Formula, Symmetry, Functional, Remark, Total spin moment [μB/formula unit]
trigonal Rh2Co, P-3m1, mBEEF, other calculations of this phase find no net moment, 2.25
orthorhombic Na2FeO3, Fdd2, r2SCAN+U, -, 0.00
CeS2, Fm-3m, DFT (r2SCAN), -, 0.00
orthorhombic RuOF2, Immm, r2SCAN+rVV10, -, 0.00
LiCrSe2, R-3m, OFR2, other calculations of this phase find no net moment, 3.0
MnHg3, P4/mmm, DFT (PBEsol), -, 0.00
tetragonal K3MnF7, P4/mbm, DFT (r2SCAN), another spin order may be lower, 3.00
trigonal Bi2Se3, P-3m1, r2SCAN+rVV10, -, 0.00